First-principles data

We ran r²SCAN+rVV10 on I4/mmm NbGa3(112) on R-3m GeSb2Te4(0001) and found that its minimum distance across the interface d_min is 2.83 Å.

When LiPr2(CN2)2F3 [C2/c] is calculated with r²SCAN, the frequency of the most intense Raman mode is 1326 cm-1, the % of total integrated Raman intensity in the dominant peak is 11, the scattering efficiency of the strongest Raman line is 96 ×10⁻⁹ per cm per sr, the Raman scattering efficiency dS/dΩ summed over all modes is 900 ×10⁻⁹ per cm per sr and the average electronic dielectric constant is 3.63.

We ran r²SCAN on ordered Mg₀.₁₂₅Zn₀.₈₇₅O [P3m1] and found that its phonon thermal conductivity κ_ph in the direction where it is highest, from the Boltzmann equation with r2SCAN at 300 K is 32.10 W/mK.

When AgScZrS₄ [Imma] is calculated with r²SCAN, the ε_∞ is 8.17, the ε_0 − ε_∞ is 15.7, the refraction index is 2.86, the refractive index anisotropy (Δn) is 0.070, the reflectance in the transparent region below the gap is 0.232 and the electronic polarisability is 26.0 Å³ per formula unit.

We ran PET-MAD-S 1.6 (machine-learned potential) on Sc₄SnN₂S [P-6m2] (remark: without LO-TO splitting) and found that its maximum zone-center phonon frequency (no LO-TO splitting) is 458 cm-1.

We ran r²SCAN on YCu₆Al₆ [Immm] and found that its width of the hyperbolic frequency range is 0.00 eV and its average interband contribution to Im(ε) in the 800–2500 nm range is 33.

We ran r²SCAN on CaYCuTe₂S [Cmcm] and found that its d_NN(Cu–S) is 2.42 Å, its d_NN(Cu–Te) is 2.63 Å, its d_NN(Y–S) is 2.79 Å and its d_NN(Ca–S) is 2.94 Å.

We ran r²SCAN on MnAlCr₄S₈ [F-43m] (600 K) and found that its cubic force at classical thermal amplitudes (% of harmonic) is 26, its percent of heat-carrying phonon scattering due to four-phonon processes is 7 and its percentage contribution of tunneling to thermal conductivity is 6.

We ran r²SCAN+rVV10 on a P-43m Cu₃TaSe₄(110)/Fm-3m KBr(110) junction and found that its work of separation W_sep is 0.552 J/m^2, its minimum distance across the interface d_min is 2.37 Å and its interface dipole is 1.03 eV.

We ran r²SCAN+rVV10 on La₃Pt₃Bi₄ [I-43d] and found that its Drude plasma frequency is 1.63 eV, its rms band velocity at the Fermi level is 1.85 ×10⁵ m/s and its ρ·λ is 39.0 ×10⁻¹⁶ Ω m².

When Ba8SrSb6 [R-3] (at 600 K) is calculated with r²SCAN+rVV10, the κ_L along a is 0.56 W/mK, the LTC along the b-axis is 0.56 W/mK and the c-axis lattice thermal conductivity is 0.49 W/mK.

When NaSi₃As₃ [Pbam] (temperature: 300) is calculated with r²SCAN+rVV10, the lattice contribution to the c-axis thermal conductivity at 300 K from Boltzmann transport theory at the r2SCAN level is 4.64 W/mK.

When NiPt₃Al₂ [Cmmm] is calculated with r²SCAN (remark: metallic, and in good metals electrons carry most of the heat), the B/G ratio is 2.77, the longitudinal wave speed c_L is 4.84 km s⁻¹, the transverse acoustic velocity is 2.39 km s⁻¹, the Debye-averaged speed of sound is 2.68 km s⁻¹, the Debye temperature T_D is 334 K and the κ_min is 0.93 W/mK.

We ran HSE06 on P in place of Si at the interface of NiSi(101) on Si(111) (1.95×10¹⁴ per cm²) (remark: an idealized interface; the same calculation in r2SCAN failed its lab check) and found that its energy on the substitutional site in the interior of Si relative to the main interface site is 1.39 eV, its substitutional impurity energy in the third atomic plane of silicon, referenced to the principal interface site is 1.10 eV, its energy on the Si site in the first atomic layer of NiSi relative to the main interface site is 0.00 eV and its substitutional impurity energy on the silicon site in the bulk region of NiSi, referenced to the principal interface site is 1.11 eV.

We ran HSE06 + spin-orbit coupling on BaB6 [Pm-3m] and found that its S (undoped, 300 K) is -57 μV K⁻¹, its S (undoped, 600 K) is -43 μV K⁻¹ and its S (undoped, 900 K) is -48 μV K⁻¹.

We ran r²SCAN+U+rVV10 shifted to the HSE06 gap on C9H10CoO9 [P-1] and found that its long-wavelength refractive index is 1.73, its ε_∞ is 2.99, its RI at 589 nm is 1.77, its long-wavelength refractive-index anisotropy is 0.286, its optical anisotropy Δn (589 nm) is 0.328 and its Abbe number (ν_d) is 23.

We ran r²SCAN+rVV10 shifted to the HSE06 gap on Ba₂Ca₂P₂S [I4/mmm] and found that its ordinary-ray index of refraction at a wavelength of 589 nm is 3.25 and its refractive index along the c axis at 589 nm is 3.17.

When a WRh₃/c-BN(001) Schottky contact is calculated with r²SCAN, the areal energy density of the interface is 4.52 J/m^2.

We ran r²SCAN on SrFe₂AsP [I4mm] and found that its B/G ratio is 1.65, its longitudinal wave speed c_L is 4.61 km s⁻¹, its transverse acoustic velocity is 2.67 km s⁻¹, its Debye-averaged speed of sound is 2.96 km s⁻¹, its Debye temperature T_D is 331 K and its κ_min is 0.78 W/mK.

When a film of Cd(0001) on polar orthorhombic hafnia-structured HfO₂(110) is calculated with r²SCAN+rVV10 with HSE06 band edges, the n-type barrier height is 2.40 eV.

We ran r²SCAN on Ba₂Sr₃Mg₃ [Immm] and found that its log-log slope of magnetic moment versus volume is 0.34 and its hydrostatic bulk modulus is 14.4 GPa.

When Sr₄HfN₄ [P-1] is calculated with r²SCAN, the energy separation between the two highest valence bands is 0.11 eV.

When amorphous Ge–Sb–Se (23 at.% Ge, 11 at.% Sb and 66 at.% Se) is calculated with r²SCAN+rVV10 (remark: a learned potential made the glass; this method failed its lab check; its conductivities tend to be low), the k_AF (T = 600 K) is 0.146 W/mK.

When holes in orthorhombic SiS2 [Ibam] is calculated with r²SCAN + spin-orbit coupling, the maximum PF/τ at 300 K is 12 ×10¹⁰ W/(m K² s), the maximum PF/τ at 600 K is 24 ×10¹⁰ W/(m K² s) and the maximum PF/τ at 900 K is 34 ×10¹⁰ W/(m K² s).

When PrMnGeO5 [P-1] (at 300 K) is calculated with r²SCAN+U, the frequency at which the normalised accumulated lattice thermal conductivity for 100 nm crystallites reaches 50% is 72 cm-1 and the frequency at which the normalised accumulated lattice thermal conductivity for 100 nm crystallites reaches 90% is 281 cm-1.

When GaCrV₃Se₈ [R3m] is calculated with r²SCAN, the V_zz(Ga) is -0.49 ×10²¹ V/m², the η_Q(Ga) is 0.00, the magnitude of the Ga quadrupole coupling constant is 2.02 MHz, the highest nuclear quadrupole resonance frequency of gallium is 1.01 MHz, the V_zz(Cr) is 0.33 ×10²¹ V/m² and the η_Q(Cr) is 0.00.

We ran r²SCAN on LaScCu₂ [P4/mmm] and found that its width of the hyperbolic frequency range is 0.00 eV and its average interband contribution to Im(ε) in the 800–2500 nm range is 35.

When RhInSn [F-43m] is calculated with r²SCAN, the rigidity modulus is 35.7 GPa, the E is 97.0 GPa, the Poisson ratio is 0.36, the mass per unit volume is 8.87 g/cm^3, the hydrostatic bulk modulus is 113 GPa and the universal anisotropy factor A_U is 0.01.

We ran r²SCAN on MgAg₄Sn [C2/m] and found that its unscreened free-carrier plasma energy ħω_p is 6.55 eV, its minimum Drude plasma frequency over polarization directions is 6.16 eV, its first (lowest) plasmon energy is 8.76 eV, its localised surface plasmon Q factor (−ε_1/ε_2) for 633 nm light is 1.2, its solar energy absorption of an opaque layer is 23 % and its fraction of daylight transmitted by a 10-nm-thick film is 24 %.

When the (100) surface of β-HgS [F-43m] (ending in half a plane of Hg over S) is calculated with r²SCAN+rVV10, the Δz of surface Hg (positive away from the slab center) is -1.21 Å.

We ran r²SCAN on Mo₂CoPt₈ [C2/m] and found that its magnitude of the Co quadrupole coupling constant is 54.2 MHz and its highest nuclear quadrupole resonance frequency of cobalt is 11.5 MHz.

When Ca4Cu [Pm-3m] is calculated with LDA, the ΔE_f is 0.01 eV atom⁻¹.